First-principles data

Compound; Symmetry; Case; Method; Remark; Result
Rh5Ni; P4/mmm; -; AM05; doubtful: it includes the strain energy of another functional's geometry; ΔEf 0.02 eV per atom
NaAcFeH6; P3m1; -; r2SCAN + SOC; -; "spin splitting ΔEVB 8 meV; conduction-band spin splitting 59 meV"
Nb2NiRuSn2; I-42d; carbon at the tin position (CSn), at the allowed chemical potentials that minimize its formation energy; r2SCAN with HSE06 band edges; -; "E_f(q = +4, EF = E_VBM) 4.22 eV; E_f(q = +3, EF = E_VBM) 4.48 eV; E_f(q = +1, EF = E_VBM) 5.35 eV; E_f(q = 0, EF = E_VBM) 5.43 eV"
La3SnO; Pm-3m; under biaxial strain of -0.8% in the (001) plane; DFT (r2SCAN); -; "density of states within about 0.2 eV of the Fermi energy 0.927 states/eV per atom; strain energy 1.541 meV/atom; average in-plane stress (σxx + σyy)/2 (tensile > 0) -1.224 GPa"